DFT results

Calculations on Al3V(OH)12 (space group R-3) with r²SCAN+rVV10 (remark: the magnetic order is undecided) yield a magnetic moment of 2.00 μB per formula unit.
Calculations on Cs2As3 (space group Fmmm) with DFT-r2SCAN yield a total spin moment per formula unit of 0.00 μB.
With HSE12s, we obtain for VW3Se7Te (space group P3m1) (remark: another spin order may be lower) a total magnetic moment of 1.11 μB/formula unit.
Calculations on tetragonal barium peroxide with DFT-r2SCAN yield a net magnetic moment of 0.00 μB/formula unit.
Calculations on Ti2W (space group C2/m) with DFT-r2SCAN yield a M_tot per f.u. of 0.00 Bohr magnetons.
With DFT-r2SCAN, we obtain for InTiN2 (space group R3m) a magnetic moment of 0.00 μB per formula unit.
Calculations on TaCo2B3 (space group Pnma) with DFT-r2SCAN yield a magnetic moment of 1.75 μB/formula unit.
With DFT-r2SCAN, we obtain for Mn2FeB2 (space group P4/mbm) a magnetic moment per formula unit of 6.54 μB.
Calculations on V3Mn3BeSi2 (space group P-62m) with DFT-r2SCAN yield a magnetic moment of 0.00 μB per formula unit.
Calculations on ZnPd2SiO5 (space group P4/nmm) with DFT-r2SCAN yield a net magnetic moment of 0.00 μB per formula unit.
Calculations on Ni2Ge3O8 (space group C2/m) with SOGGA (remark: other calculations of this phase find no net moment) yield a total magnetic moment of 4.00 μB/formula unit.
With r²SCAN+rVV10, we obtain for La2N (space group R-3m) a magnetic moment per formula unit of 0.76 μB.
Calculations on Mg2TeS (space group P-4m2) with DFT-HSE06 yield a total magnetic moment of 0.00 μB/formula unit.
Calculations on WOs2 (space group P2_1/m) with DFT-r2SCAN yield a net moment of 0.00 μB/formula unit.
With r²SCAN+D4, we obtain for Ni2ZrAl (space group Fm-3m) a net moment per formula unit of 0.00 μB.
Calculations on Li2MgGe3 (space group P2/m) with DFT-r2SCAN yield a magnetic moment of 0.00 μB/formula unit.
With DFT-r2SCAN, we obtain for NaIrPbH6 (space group P4/nmm) a net moment of 0.00 μB/formula unit.
With DFT (LDA), we obtain for Ni2AuCu (space group Cmmm) a M_tot per f.u. of 0.24 Bohr magnetons.
With DFT-r2SCAN, we obtain for cotunnite hafnium oxide a net magnetic moment of 0.00 μB per formula unit.
Calculations on Mn10RhPd33I2 (space group Amm2) with DFT-r2SCAN (remark: the magnetic order is undecided) yield a total magnetic moment per formula unit of 0.65 μB.
With PBE0, we obtain for Mg5CdTe2O12 (space group P1) a total magnetic moment per formula unit of 0.00 μB.
With DFT-r2SCAN, we obtain for Sc2Ti8C9 (space group C2/m) (remark: the magnetic order is undecided) a net moment per formula unit of 0.91 μB.
With HSE06+D3, we obtain for AlSiTe3 (space group P-31m) a total magnetic moment per formula unit of 0.00 μB.
Calculations on ScSi (space group Immm) with DFT-r2SCAN yield a net moment per formula unit of 0.00 μB.